Simulation summary

lead tin sulfide Pb₂SnS₃ in P2₁/m by HLE16 -> computed smallest direct gap 1.052 eV
In₄AlAs₂P₃ in Imm2 by DFT-PBEsol -> computed smallest direct gap 0.492 eV